First-principles data

r2SCAN with HSE06 band edges gives an arsenic-site vacancy in CaAs2O6 [P-31m, trigonal] a (1+/2+) thermodynamic transition level below the conduction band edge of 4.82 eV and a (0/1+) thermodynamic transition level below the conduction band edge of 4.52 eV.
HSE06 hybrid DFT gives Zr3MoC2N2(010) [Cm, monoclinic] (8.0 Å thin film) a workfunction of 3.0 eV.
r2SCAN meta-GGA gives the 119Sn Mössbauer spectrum of LaPd2SnSb [P4/nmm, tetragonal] a Sn Mössbauer isomer shift with respect to CaSnO3 or SnO2 of 1.79 mm/s, a quadrupole splitting (QS) at the Sn site of 1.14 mm/s, an electric field gradient Vzz at Sn of -13.7 ×10²¹ V/m² and a (Vxx − Vyy)/Vzz at the Sn site of 0.00.
r2SCAN meta-GGA gives ordered Mg0.4Zn0.6Se0.2S0.8 [I-4m2, tetragonal] (temperature: 300 K) a single-grain lattice thermal conductivity κl (a axis, 100 nm grain) of 8.1 W/(m·K), a κL along b in a single 100 nm grain of 8.1 W/(m·K) and a κL along c in a single 100 nm grain of 3.3 W/(m·K).
r2SCAN+rVV10 gives γ-lithium thiophosphate a net magnetic moment μ of 0.0 Bohr magnetons per atom.
rVV10 predicts that MgAl2Se4 [R-3m, rhombohedral] has a wavenumber of the lowest-lying optical phonon at the Brillouin zone centre (negative if imaginary) of 40.18 cm⁻¹.
r2SCAN meta-GGA gives HfCuSi2 [P4/nmm] an unscreened Drude plasma energy of 4.53 eV, a smallest eigenvalue of the unscreened plasma frequency tensor of 3.66 eV, a lowest-energy plasmon of 18.79 eV, a percentage of solar radiation absorbed by an opaque slab of 44 %, a visible light transmittance of a 10 nm film of 22 % and an energy width ΔE of the hyperbolic window of 0.00 eV.
r2SCAN meta-GGA predicts that RbLiPu2S4 [Cmcm] has an energy separation to the next valence band of the same spin of 0.23 eV.
r2SCAN+rVV10 gives RaEuAgS3 [C2/m] a plasma energy ħω_p of 0.84 eV, a root mean square (RMS) electron velocity on the Fermi surface of 0.96 ×10⁵ m/s, an electrical resistivity times electron MFP of 74.2 ×10⁻¹⁶ Ω m², a minimum plasma energy ħω_p of 0.63 eV, a largest principal plasma frequency of 0.98 eV and a resistivity × MFP along the best axis of 57.3 ×10⁻¹⁶ Ω m².
r2SCAN+rVV10 gives CsInGa2Cl8 [P-3, trigonal] an average net Bader charge per Cs atom of 0.89 e, an average net Bader charge per In atom of 0.84 e, an average net Bader charge per Ga atom of 1.64 e and an average net Bader charge per Cl atom of -0.63 e.
PET-OMat-S (machine-learned potential) predicts that ordered Sr2SnSi0.5Ge1.5 [Cm, monoclinic] has a Voigt–Reuss–Hill shear modulus of 22.70 GPa, a Hill Young's modulus EH of 56.53 GPa, a highest phonon frequency at q = 0 for the cell used in the calculation of 293.5 cm⁻¹, a ΔE_mix vs. Cmmm Sr2SnGe2 and Cmmm Sr2SnSi2 of 2.869 meV/atom, a Poisson's ratio νH in the Hill approximation of 0.245 and a longitudinal sound velocity vl (polycrystalline) of 3.719 km/s.
r2SCAN+rVV10 predicts that P-3m1 SrZn2P2(10-11) on P4mm BaTiO3(100) has a work of separation (WoS) of 1.28 J/m², a shortest interatomic distance across the interface of 2.29 Å and a dipole-induced potential shift at the interface of -0.368 eV.